{"compound": "Fe5Pt4Ni7", "space_group": "Pmmm", "system": "Zn substituting for Ni (site 1 of 5), 14.3% Zn", "method": "PBEsol+DMFT", "maximum long-time d-shell magnetic moment in the paramagnetic phase [μ_B]": 2.641, "largest instantaneous d-shell moment m_inst [μ_B]": 2.832}
{"compound": "delafossite silver gallate", "space_group": "R-3m", "system": "Cr_{Ga} center, 25% Cr", "method": "PBEsol+DMFT", "maximum long-time d-shell magnetic moment in the paramagnetic phase [μ_B]": 2.941, "largest instantaneous d-shell moment m_inst [μ_B]": 3.076}
{"compound": "MnFe2Si", "space_group": "Fm-3m", "method": "PBEsol+DMFT", "maximum long-time d-shell magnetic moment in the paramagnetic phase [μ_B]": 2.665, "largest instantaneous d-shell moment m_inst [μ_B]": 3.010}
{"compound": "α-OsP4", "space_group": "P21/c", "system": "Co substituting for Os, 1 in 6", "method": "PBEsol+DMFT", "maximum long-time d-shell magnetic moment in the paramagnetic phase [μ_B]": 0.090, "largest instantaneous d-shell moment m_inst [μ_B]": 1.249}